Calculated properties

## AgBiCdSe3 (space group Cmcm)
DFT (r2SCAN) results
unit cell volume: 587.8 Å³
number of formula units Z: 4